{"formula": "Zr3Zn3N", "sg": "#227", "case": "Al as a dilute alloying solute", "xc": "r²SCAN", "remark": "it replaces Zn", "dissolution enthalpy under solute-saturated conditions [eV]": -0.08, "ΔV on adding the solute [Å³ per solute atom]": 1.8}
{"formula": "Cr2TiTe4", "sg": "#12", "xc": "r2SCAN+rVV10", "u_rms(Cr) along a at 298 K [angstrom]": 0.092, "rms displacement of Cr along the b axis at 298 K [angstrom]": 0.090, "square root of the c-axis mean-square displacement (MSD) of Cr at 298 K [angstrom]": 0.088, "u_rms(Ti) along a at 298 K [angstrom]": 0.084, "rms displacement of Ti along the b axis at 298 K [angstrom]": 0.096, "square root of the c-axis mean-square displacement (MSD) of Ti at 298 K [angstrom]": 0.090}